First-principles data

1. Pd₂NiSn (Fm3̄m): r2SCAN+SOC computed E_gap 0.00 eV